Formula; Space group; System; Functional; Result
SnCd₆Sc₂C; #160; -; r²SCAN; "width of the hyperbolic range of photon energy 0.00 eV; chroma C* 3; lightness L* 90; redness a* -3; yellowness b* 0.00; least plasma energy over polarisations 1.45 eV"
Bi₂CoHf₆; #189; -; PET-MAD, quasi-harmonic to first order (on a structure that the potential relaxed and DFT didn't); "mean linear thermal expansion at 300 K by a learned potential 9.5 10⁻⁶/K; thermal expansion along a at 300 K by a learned potential 4.7 10⁻⁶/K; thermal expansion along b at 300 K by a learned potential 4.7 10⁻⁶/K; thermal expansion along c at 300 K by a learned potential 19.2 10⁻⁶/K"
Co₅Fe₄Ge₃; #44; -; r²SCAN; "density 8.86 g/cm³; energy above competing phases 4 meV/atom; cohesive energy 4.67 eV/atom; states at Fermi level 0.18 per eV per atom"
PtCdSn; F-43m; -; r²SCAN, from the optical spectrum; plasma energy of the free electrons 7.59 eV
HgNaI; #63; -; r²SCAN+rVV10; volume 30.7 Å³ per atom
HgZnSe2; P3m1; Ga substituting for Zn (site 2 of 2), 1 in 8; PET-MAD-S 1.6 (machine-learned potential); substitution energy 0.46 eV
PbZnB₂O₆; #148; -; HSE; "theoretical least direct gap 3.69 eV; density 6.36 g/cm³"
CaLi₂Si; #194; -; r²SCAN; formation energy -0.27 eV per atom